DFT results

1. Cr2Rh3 [Cmcm], neutral rhodium monovacancy: r²SCAN+rVV10 net moment change per monovacancy (ΔM_vac) 0.01 Bohr magnetons
2. Zn2PN3 [Cmc21], neutral Zn vacancy: r²SCAN+rVV10 net moment change per monovacancy (ΔM_vac) 2 Bohr magnetons
3. InGe2Te3 [Immm], neutral germanium monovacancy: r²SCAN+rVV10 net moment change per monovacancy (ΔM_vac) 0.00 Bohr magnetons
4. TiVGaC [P-3m1], neutral gallium monovacancy: r2SCAN net moment change per monovacancy (ΔM_vac) 0.95 Bohr magnetons
5. MnGe2Se4 [R-3m], neutral germanium monovacancy: r2SCAN net moment change per monovacancy (ΔM_vac) 0.44 Bohr magnetons
6. AgMn6(P3O10)(P2O7)2 [P21/m], neutral oxygen monovacancy: r²SCAN+U net moment change per monovacancy (ΔM_vac) 0.00 Bohr magnetons
7. Ba2CdAs2 [Cmc21], neutral cadmium monovacancy: r2SCAN net moment change per monovacancy (ΔM_vac) 0.00 Bohr magnetons
8. YCd2AsSe2 [P-3m1], neutral selenium monovacancy: r²SCANh net moment change per monovacancy (ΔM_vac) 0.00 Bohr magnetons